Calculated properties

When monoclinic Na2Bi2Ti3O10 (Pc) is calculated with r2SCAN+rVV10, without spin-orbit coupling, averaged at 300 K, over all directions, the avg. mh* is 6.18 mₑ.